First-principles data

Q: What does HSE06 + SOC give for hole-type charge carriers in albite (NaAlSi3O8) (remark: The holes are so heavy that they may hop rather than move in bands, which the calculation assumes)?
A: The highest power factor over relaxation time (300 K) is 8.8 ×10¹⁰ W/(m K² s), the highest power factor over relaxation time (600 K) is 11 ×10¹⁰ W/(m K² s) and the highest power factor over relaxation time (900 K) is 10 ×10¹⁰ W/(m K² s).